DFT results

CdSn3Te4 (P4/mmm) was studied in HSE06, where its K0 equals 45 GPa.

WTi5C4Si2 (P3m1, #156) was studied in SevenNet-l3i5 (machine-learned potential), where its K0 equals 206 GPa.

Within r2SCAN, intermetallic Nb5Sn (Cmmm, #65) is found to have a K0 of 169 GPa.

Within PET-OMat-S (machine-learned potential), Ga2SSe2 (I41md, #109) is found to have a K0 of 26 GPa.